Calculated properties

Formula & Space group & System & Method & Mask-induced best-focus difference between two pitches [nm] & Dense-line contrast of the mask [%] \\
\hline
rhombohedral Sb$_4$TeSe$_2$ & R$\bar{3}$m, no. 166 & gap: HSE06 & Meep, on r²SCAN+D4 & 13.8 & 93.9 \\